Computed values

crystal, space group, case, functional, result
Cd₂MnPN₄, Fmm2, -, hybrid DFT (HSE06), magnetic moment 0.00 μB per atom
CaB₂SiO₆, R3̄, ε_biax = -1% in the (112̄0) plane, DFT (PBEsol), static dielectric constant 8.8